r²SCAN+rVV10 predicts that CsSb4O6Cl in P6/mmm, No. 191 has a net moment of 0.00 μB/formula unit.
r²SCAN gives SrDy2O4 in Pnma, No. 62 (remark: 4f moments left out) a magnetic moment per formula unit of 0.00 μB.
r²SCAN gives Pt2CoAl in P4/mmm, No. 123 a total spin moment of 0.00 μB per formula unit.
r²SCAN+rVV10 predicts that MgPdCl6 in R3, No. 146 has a total spin moment per formula unit of 0.00 μB.